Calculated properties

r²SCAN+rVV10 predicts that Cd2ZnTe2Se in P3m1 has a mass per unit volume of 5.71 g/cc, an energy above the convex hull of competing phases of 37 meV per atom and a cohesive energy per atom of 2.59 eV per atom.
r²SCAN gives IrTc3 in P63/mmc a mass per unit volume of 14.27 g/cc, an energy above the convex hull of competing phases of -73 meV per atom, a cohesive energy per atom of 6.71 eV per atom and a N(E_F) of 0.95 per eV per atom.
r²SCAN+rVV10 gives PoSn5Te4 in I4/m a mass per unit volume of 6.78 g/cc, an energy above the convex hull of competing phases of 2 meV per atom and a cohesive energy per atom of 3.23 eV per atom.
r²SCAN+U gives Cs3CuO3 in Pbca a mass per unit volume of 5.35 g/cc and an energy above the convex hull of competing phases of 50 meV per atom.
r²SCAN+rVV10 predicts that a-Sn24.4Zn10.7Si1.8O63.1 (remark: a learned potential made the glass) has a dens. of 6.14 g/cc.
r²SCAN+rVV10 gives a-Ti23.7Pb14.5O61.8 (remark: a learned potential made the glass) a mass density ρ_m of 5.906 g/cc, a Young's modulus of 63.289 GPa, an average cation CN of 5.530, an average bond length of 2.164 Å and an energy of formation from the elements of -2.732 eV per atom.
r²SCAN+rVV10 predicts that a-La27.2Al5.8Zr3.9Hf1.9O61.2 (remark: a learned potential made the glass) has a mass density ρ_m of 6.016 g/cc, a Young's modulus of 88.8 GPa, an average cation CN of 6.20, an average bond length of 2.350 Å and an energy of formation from the elements of -3.65 eV per atom.
r²SCAN+rVV10 predicts that Au21Pt4Sb4Sc25Sn21 in R3m has a mass per unit volume of 9.04 g/cc.